DFT results

## Au8Zn2Al3 (space group Cmmm, no. 65)
DFT (r2SCAN) results
energy above hull: 52 meV/atom
cohesive energy: 3.41 eV/atom
states at Fermi level: 0.28 per eV per atom
unenhanced Sommerfeld coefficient: 8.7 mJ/(mol K²)
density: 13.01 g/cm³
formation energy with spin-orbit coupling: -0.256 eV/atom

## Zr3Ag (space group Pm-3n, no. 223)
DFT (r2SCAN) results
energy above hull: 65 meV/atom
cohesive energy: 4.99 eV/atom
states at Fermi level: 1.26 per eV per atom
unenhanced Sommerfeld coefficient: 11.84 mJ/(mol K²)
density: 7.42 g/cm³

## YHfPd2 (space group R-3m, no. 166)
DFT (r2SCAN) results
energy above hull: 96 meV/atom
cohesive energy: 5.38 eV/atom
states at Fermi level: 0.70 per eV per atom
unenhanced Sommerfeld coefficient: 6.56 mJ/(mol K²)
density: 9.63 g/cm³
formation energy with spin-orbit coupling: -0.706 eV/atom

## Ba2Zn4SnSi3 (space group P-4m2, no. 115)
DFT (r2SCAN) results
energy above hull: 45 meV/atom
cohesive energy: 3.06 eV/atom
states at Fermi level: 0.15 per eV per atom
unenhanced Sommerfeld coefficient: 3.6 mJ/(mol K²)
density: 5.65 g/cm³
formation energy with spin-orbit coupling: -0.337 eV/atom

## Ti3Ta2Mn3 (space group Immm, no. 71)
DFT (r2SCAN) results
energy above hull: 64 meV/atom
cohesive energy: 4.99 eV/atom
states at Fermi level: 1.05 per eV per atom
unenhanced Sommerfeld coefficient: 19.76 mJ/(mol K²)
density: 8.99 g/cm³
formation energy with spin-orbit coupling: -0.038 eV/atom

## Ca3Co2Cu2P4 (space group P-3m1)
DFT (r2SCAN) results
energy above hull: 78 meV/atom
cohesive energy: 4.22 eV/atom
states at Fermi level: 0.46 per eV per atom
unenhanced Sommerfeld coefficient: 11.9 mJ/(mol K²)
density: 4.27 g/cm³

## LaPdAg (space group P-62m, no. 189)
DFT (r2SCAN) results
energy above hull: 13 meV/atom
cohesive energy: 4.26 eV/atom
states at Fermi level: 0.53 per eV per atom
unenhanced Sommerfeld coefficient: 3.72 mJ/(mol K²)
density: 8.56 g/cm³

## Nb2Ni4Zn3 (space group P-3m1, no. 164)
DFT (r2SCAN) results
energy above hull: 83 meV/atom
cohesive energy: 4.16 eV/atom
states at Fermi level: 0.72 per eV per atom
unenhanced Sommerfeld coefficient: 15.21 mJ/(mol K²)
density: 8.74 g/cm³

## Zr12RhIn3 (space group P4/mmm, no. 123)
DFT (r2SCAN) results
energy above hull: 73 meV/atom
cohesive energy: 5.32 eV/atom
states at Fermi level: 1.03 per eV per atom
unenhanced Sommerfeld coefficient: 38.7 mJ/(mol K²)
density: 7.36 g/cm³

## Mo4Cr3 (space group I4/mmm, no. 139)
DFT (r2SCAN) results
energy above hull: 144 meV/atom
cohesive energy: 4.57 eV/atom
states at Fermi level: 0.28 per eV per atom
unenhanced Sommerfeld coefficient: 4.62 mJ/(mol K²)
density: 8.88 g/cm³

## YSc2Ni4Ge4 (space group Immm)
DFT (r2SCAN) results
energy above hull: 2 meV/atom
cohesive energy: 5.00 eV/atom
states at Fermi level: 0.39 per eV per atom
unenhanced Sommerfeld coefficient: 10.1 mJ/(mol K²)
density: 6.89 g/cm³

## YMg4Rh2 (space group P4_2/mnm, no. 136)
DFT (r2SCAN) results
energy above hull: 88 meV/atom
cohesive energy: 3.51 eV/atom
states at Fermi level: 0.52 per eV per atom
unenhanced Sommerfeld coefficient: 8.54 mJ/(mol K²)
density: 4.74 g/cm³

## Cu2ScSb2O4Se2 (space group I4/mmm, no. 139)
r2SCAN+rVV10 results
energy above hull: 14 meV/atom
cohesive energy: 4.68 eV/atom
states at Fermi level: 0.17 per eV per atom
unenhanced Sommerfeld coefficient: 4.5 mJ/(mol K²)
density: 6.42 g/cm³
formation energy with spin-orbit coupling: -1.506 eV/atom

## Nb2AuIn (space group I4/mmm, no. 139)
DFT (r2SCAN) results
energy above hull: 17 meV/atom
cohesive energy: 4.85 eV/atom
states at Fermi level: 0.67 per eV per atom
unenhanced Sommerfeld coefficient: 6.36 mJ/(mol K²)
density: 11.34 g/cm³
formation energy with spin-orbit coupling: -0.200 eV/atom

## SrIrIn2Ga2 (space group Pmma)
DFT (r2SCAN) results
energy above hull: 8 meV/atom
cohesive energy: 3.78 eV/atom
states at Fermi level: 0.23 per eV per atom
unenhanced Sommerfeld coefficient: 3.24 mJ/(mol K²)
density: 8.29 g/cm³
formation energy with spin-orbit coupling: -0.548 eV/atom

## MnCoPdAl (space group F-43m)
DFT (r2SCAN) results
energy above hull: 20 meV/atom
cohesive energy: 4.45 eV/atom
states at Fermi level: 0.23 per eV per atom
unenhanced Sommerfeld coefficient: 2.12 mJ/(mol K²)
density: 7.80 g/cm³